{"compound": "Al4Ga3Ca2Ge", "space_group": "P-4m2, No. 115", "method": "DFT-r2SCAN", "NN Ga–Al separation [Å]": 2.48, "NN Al–Ge separation [Å]": 2.58, "NN Ca–Al separation [Å]": 3.33}